DFT results

With GGA-PBE, we obtain for Hg<sub>2</sub>MgSeTe<sub>2</sub> [Imm2, no. 44] a cell volume (Z = 2) of 403.2 Å³.
Calculations on BaLaFeTaO<sub>6</sub> [I-4, no. 82] with GGA-PBEsol yield a cell volume (20 atoms) of 258.3 Å³ and a volume per atom of 12.92 Å³.
With r2SCAN+rVV10, we obtain for manganese sulfide (MnS<sub>2</sub>) [P-3m1, no. 164] a cell volume of 54.69 Å³, a number of atoms in the cell of 3 and a volume per atom of 18.23 Å³.
Calculations on the Au-In-Bi compound Au<sub>3</sub>InBi [P-3m1, no. 164] with r2SCAN+rVV10 yield a cell volume of 225.6 Å³, a number of formula units Z of 2 and a volume per atom of 22.56 Å³.
With PET-MAD-S 1.6 (machine-learned potential), we obtain for B2 YZn [Pm-3m, no. 221] a cell volume (Z = 1) of 45.43 Å³ and a volume per atom of 22.72 Å³.
With r²SCAN, we obtain for Rh<sub>2</sub>O<sub>3</sub>(II) a cell volume of 203.0 Å³ and a number of atoms in the cell of 20.
Calculations on the Pd-Ag-Bi compound Pd<sub>8</sub>Ag<sub>2</sub>Bi [C2/m, no. 12] with r²SCAN yield a cell volume of 353.5 Å³ and a number of formula units Z of 2.
Calculations on GeHgO3 [#167] with WC yield a cell volume (hexagonal axes, Z = 6) of 326.4 Å³ and a volume per atom of 10.88 Å³.
Calculations on K<sub>5</sub>Ag<sub>2</sub>Se<sub>2</sub>Cl<sub>3</sub> [P-3m1, no. 164] with rev-vdW-DF2 yield a cell volume (Z = 1) of 349.2 Å³ and a volume per atom of 29.10 Å³.
Calculations on Bi<sub>2</sub>OTe<sub>2</sub> [P4/nmm, no. 129] with rev-vdW-DF2 yield a cell volume (Z = 2) of 284.3 Å³.
With r2SCAN+rVV10, we obtain for Ge2TeSe2S4 [C2/m] a cell volume of 406.6 Å³, a number of atoms in the cell of 18 and a volume per atom of 22.59 Å³.
With LDA, we obtain for the Na-Li-Ag-Bi compound NaLiAgBi [F-43m, no. 216] a cell volume of 321.0 Å³ and a number of atoms in the cell of 16.
With r²SCAN, we obtain for Al4TaNb3O16 [P2] a cell volume of 240.7 Å³ and a number of atoms in the cell of 24.
Calculations on W<sub>2</sub>TeMoO<sub>12</sub> [Pmmm, no. 47] with r²SCAN yield a cell volume of 216.8 Å³ and a number of formula units Z of 1.
Calculations on copper gallium oxide (Cu<sub>2</sub>Ga<sub>2</sub>O<sub>5</sub>) [R3m, no. 160] with r2SCAN+D3(BJ) yield a cell volume (hexagonal axes) of 287.7 Å³ and a number of formula units Z of 3.
With GGA-PBEsol, we obtain for zinc selenide (ZnSe<sub>2</sub>) [Fm-3m, no. 225] a cell volume (Z = 4) of 248.6 Å³ and a volume per atom of 20.72 Å³.
With r²SCAN, we obtain for the Ti-Ta-Mo compound TiTa<sub>2</sub>Mo<sub>5</sub> [I4/mmm, no. 139] a cell volume of 257.9 Å³ and a number of atoms in the cell of 16.
With AM05, we obtain for tin oxide (SnO<sub>2</sub>) [Pmn2<sub>1</sub>, no. 31] (remark: doubtful: it relaxed to a cell whose proportions differ from the given one's by over 8%) a cell volume (6 atoms) of 66.97 Å³.
With HSE, we obtain for the Cu-Ni-Sn compound Cu<sub>2</sub>Ni<sub>3</sub>Sn<sub>2</sub> [R-3m, no. 166] a cell volume (hexagonal axes) of 292.2 Å³, a number of formula units Z of 3 and a volume per atom of 13.91 Å³.
With optB88-vdW, we obtain for Al<sub>2</sub>TeSBr<sub>2</sub> [P-1, no. 2] a cell volume (Z = 2) of 360.9 Å³.
Calculations on lutetium scandium tantalum oxide (Lu<sub>2</sub>Sc<sub>4</sub>TaO<sub>12</sub>) [P1, no. 1] with r²SCAN yield a cell volume of 224.9 Å³, a number of formula units Z of 1 and a volume per atom of 11.84 Å³.
Calculations on AgInTe2 [I-42d] with BEEF-vdW yield a cell volume (16 atoms) of 578.9 Å³.
Calculations on sodium zinc selenide (Na<sub>2</sub>ZnSe<sub>2</sub>) [Ibam, no. 72] with r2SCAN+rVV10 yield a cell volume of 460.2 Å³, a number of formula units Z of 4 and a volume per atom of 23.01 Å³.
Calculations on C<sub>13</sub>H<sub>10</sub>CuN<sub>2</sub>O<sub>4</sub> [P2<sub>1</sub>, no. 4] with r2SCAN+rVV10 yield a cell volume (60 atoms) of 571.8 Å³ and a volume per atom of 9.530 Å³.